First-principles data

Within r²SCAN, kesterite Cu2ZnSnS4 is found to have a unit cell volume (16 atoms) of 317.3 Å³ and a volume per atom of 19.83 Å³.
Within PET-OMAD-S (machine-learned potential), orthorhombic BaGa2S2Se2 (Cccm) is found to have a unit cell volume of 749.9 Å³, a number of formula units Z of 4 and a volume per atom of 26.78 Å³.
Within r2SCAN+D3(BJ), orthorhombic Mg2BiSb3O12 (Cmm2) is found to have a unit cell volume (36 atoms) of 412.9 Å³.
rhombohedral LiVSe2 (R-3m) was studied in PET-OMat-S (machine-learned potential), where its unit cell volume (hexagonal axes) equals 223.6 Å³, its number of formula units Z equals 3 and its volume per atom equals 18.64 Å³.
Sr2IrZn (Cm) was studied in r²SCAN, where its unit cell volume (Z = 2) equals 261.4 Å³ and its volume per atom equals 32.67 Å³.
KAg2In3 (P6/mmm) was studied in r²SCAN, where its unit cell volume equals 152.2 Å³ and its number of formula units Z equals 1.
tetragonal NbP (I41md) was studied in GGA-PBE, where its unit cell volume (Z = 4) equals 128.1 Å³.
hexagonal Hf4C2AsSe (P-6m2) was studied in r2SCAN+SOC, where its unit cell volume equals 126.4 Å³ and its number of atoms in the cell equals 8.
Within rev-vdW-DF2, W4SeTe7 (P3m1) is found to have a unit cell volume of 297.8 Å³, a number of atoms in the cell of 12 and a volume per atom of 24.81 Å³.
Within GGA-PBEsol, MnP-type FeAs is found to have a unit cell volume (Z = 4) of 103.3 Å³.
Within r²SCAN, YNi4P2 (P42/mnm) is found to have a unit cell volume (14 atoms) of 178.2 Å³.
Within GGA-PBE, orthorhombic Cs2Sn2Cl3Br3 (Amm2) is found to have a unit cell volume (20 atoms) of 764.6 Å³.